* AlPb in P4/mmm: PBEsol volume of the conventional unit cell (Z = 1) 48.25 Å³
* SrNb2Ir2 in I4/mmm: HISS volume of the conventional unit cell (Z = 2) 208.9 Å³
* c-Zr3N4 in I-43d: SCAN volume of the conventional unit cell 309.7 Å³, number of formula units Z 4, volume per atom 11.06 Å³
* Zr4In3Al in P4/mmm: r2SCAN volume of the conventional unit cell 170.1 Å³, number of formula units Z 1